{"formula": "cubic Ca4Rh7Sb6(110) surface", "sg": "Im-3m", "xc": "RPA, on RPBE's structures", "CO adsorption energy (RPA) [eV]": -2.05}